First-principles data

Crystal & Space group & System & Theory & Mean isomer shift against Ru metal [mm/s] \\
\hline
Ta$_4$VRu$_5$ & P4/mmm, #123 & Mössbauer hyperfine parameters of 99Ru & r2SCAN & 0.04 \\